First-principles data

monoclinic TlGaAl₃O₈ (space group Cm, no. 8) by r2SCAN → average Tl-site bond length (4 nearest neighbors) 2.095 Å